We ran DFT (r2SCAN) on Ca10Al3Ti4Ta3Si10O50 (space group P-1, No. 2) and found that its electron effective mass along the b axis is 0.84 mₑ and its electron effective mass at 3° from the normal to the bc plane is 8.6 mₑ.
We ran r²SCAN+rVV10 on FrCuUTe3 (space group Cmcm, No. 63) and found that its effective electron mass in the c direction is 1.6 mₑ and its me* along a is 1.8 mₑ.
We ran DFT (r2SCAN) on LaO2 (space group P-1, No. 2) and found that its effective mass mn* for electrons 5° away from [101] is 6.7 mₑ, its effective mass mn* for electrons 18° away from [1−10] is 9.9 mₑ and its effective mass mn* for electrons 18° away from [11−1] is 15 mₑ.
We ran r²SCAN+rVV10 on Ag3ZrBr7 (space group Cm) and found that its electron effective mass at 6° from the normal to the bc plane is 0.91 mₑ, its electron effective mass along the b axis is 1.4 mₑ and its electron effective mass at 6° from the c axis is 2.2 mₑ.
When NaBa2CuO4 (space group P4/mmm, No. 123) is calculated with DFT (r2SCAN), the electron eff. mass (ab plane) is 0.71 mₑ and the effective electron mass in the c direction is 36 mₑ.
When Cs2HfTe3O12 (space group R-3m, No. 166) is calculated with DFT (r2SCAN), the electron eff. mass (ab plane) is 0.45 mₑ and the effective electron mass in the c direction is 0.39 mₑ.
We ran r²SCAN+rVV10 on AuBrF2 (space group C2/m, No. 12) and found that its electron effective mass along the b axis is 0.55 mₑ, its effective mass mn* for electrons 25° away from [101] is 0.59 mₑ and its effective mass mn* for electrons 3° away from [10−1] is 15 mₑ.
We ran r²SCAN+rVV10 on BaScSe3 (space group C2/m, No. 12) and found that its electron effective mass at 4° from the c axis is 0.31 mₑ, its electron effective mass along the b axis is 2.8 mₑ and its electron effective mass at 4° from the normal to the bc plane is 5.3 mₑ.
When Cs2H2Te (space group C2/c) is calculated with r²SCAN+rVV10, the electron effective mass along the b axis is 0.55 mₑ, the effective mass mn* for electrons 2° away from [101] is 0.58 mₑ and the effective mass mn* for electrons 3° away from [10−1] is 0.70 mₑ.
We ran r²SCAN+rVV10 on Mg3CdCl8 (space group R-3m, No. 166) and found that its electron eff. mass (ab plane) is 0.44 mₑ and its effective electron mass in the c direction is 0.68 mₑ.
When K3NaAg2P2 (space group Pm, No. 6) is calculated with r²SCAN+rVV10, the electron effective mass along the b axis is 0.17 mₑ, the effective mass mn* for electrons 8° away from [10−1] is 0.67 mₑ and the effective mass mn* for electrons 9° away from [101] is 0.79 mₑ.
When AlPS4 (space group P-42c, No. 112) is calculated with r²SCAN+rVV10, the electron eff. mass (ab plane) is 1.8 mₑ and the effective electron mass in the c direction is 0.83 mₑ.
When YRuH5 (space group Immm, No. 71) is calculated with DFT (r2SCAN), the me* along a is 0.16 mₑ, the electron effective mass along the b axis is 4.8 mₑ and the effective electron mass in the c direction is 12 mₑ.
When Ga2Te5 (space group I4/m) is calculated with r²SCAN+rVV10, the electron eff. mass (ab plane) is 0.25 mₑ and the effective electron mass in the c direction is 0.17 mₑ.
We ran DFT (r2SCAN) on LaCeS2F2 (space group P4mm, No. 99) and found that its electron eff. mass (ab plane) is 0.37 mₑ and its effective electron mass in the c direction is 1.2 mₑ.
We ran r²SCAN+U on RbTl2UBr6 (space group R3, No. 146) and found that its electron eff. mass (ab plane) is 3.4 mₑ and its effective electron mass in the c direction is 2.2 mₑ.
We ran DFT (r2SCAN) on AgZnAsS3 (space group Cc, No. 9) and found that its effective mass mn* for electrons 5° away from [10−1] is 0.45 mₑ, its electron effective mass along the b axis is 0.59 mₑ and its effective mass mn* for electrons 5° away from [101] is 1.3 mₑ.
When MgZn2F6 (space group P-31m, No. 162) is calculated with DFT (r2SCAN), the electron eff. mass (ab plane) is 0.49 mₑ and the effective electron mass in the c direction is 0.55 mₑ.
When CeThN3H (space group P3m1, No. 156) is calculated with DFT (r2SCAN), the electron eff. mass (ab plane) is 39 mₑ and the effective electron mass in the c direction is 6.0 mₑ.
When RaLa2Cr2TiO9 (space group Cmmm) is calculated with r²SCAN+U, the effective electron mass in the c direction is 1.2 mₑ.
When NbO2 (space group P2_1/c, No. 14) is calculated with DFT (r2SCAN), the electron effective mass at 18° from the a axis is 1.1 mₑ, the effective electron mass at 18° to the ab-plane normal is 1.6 mₑ and the electron effective mass along the b axis is 4.1 mₑ. In the lab, NbO2 (I41/a) shows an electron mass of 13 m_e.
When Na3YIn2O6 (space group C2/m, No. 12) is calculated with DFT (r2SCAN), the effective electron mass at 2° to the ab-plane normal is 0.43 mₑ and the electron effective mass perpendicular to that direction is 0.33 mₑ.
We ran DFT (r2SCAN) on Bi6Cr2O15 (space group Ccc2) and found that its effective electron mass in the c direction is 2.1 mₑ, its electron effective mass along the b axis is 12 mₑ and its me* along a is 16 mₑ.
When Ba6Fe8S15 (space group I4/m, No. 87) is calculated with DFT (r2SCAN), the electron eff. mass (ab plane) is 8.3 mₑ and the effective electron mass in the c direction is 3.5 mₑ.
We ran r²SCAN+rVV10 on NaGa3Te5 (space group R32, No. 155) and found that its electron eff. mass (ab plane) is 0.89 mₑ and its effective electron mass in the c direction is 1.7 mₑ.
When gratonite Pb9As4S15 is calculated with r²SCAN+rVV10, the electron eff. mass (ab plane) is 1.2 mₑ and the effective electron mass in the c direction is 1.3 mₑ.
When Mg2HfS4 (space group P4122) is calculated with DFT (r2SCAN), the electron eff. mass (ab plane) is 0.81 mₑ and the effective electron mass in the c direction is 0.63 mₑ.
When BiNiO3 (space group P2_1/m, No. 11) is calculated with r²SCAN+U, the electron effective mass at 7° from the c axis is 1.7 mₑ, the electron effective mass at 7° from the normal to the bc plane is 3.3 mₑ and the electron effective mass along the b axis is 5.9 mₑ.
We ran DFT (r2SCAN) on RbK3Cd2Sn2 (space group Pm) and found that its electron effective mass along the b axis is 0.29 mₑ, its effective mass mn* for electrons 10° away from [10−1] is 0.67 mₑ and its effective mass mn* for electrons 11° away from [101] is 1.9 mₑ.
When Eu3GdV4O16 (space group C222, No. 21) is calculated with DFT (r2SCAN), the me* along a is 11 mₑ.
When NaScZrO4 (space group Pmc2_1, No. 26) is calculated with DFT (r2SCAN), the me* along a is 0.73 mₑ, the effective electron mass in the c direction is 12 mₑ and the electron effective mass along the b axis is 46 mₑ.
When GdCrTeO6 (space group P-31c, No. 163) is calculated with r²SCAN+U, the electron eff. mass (ab plane) is 1.4 mₑ and the effective electron mass in the c direction is 1.8 mₑ.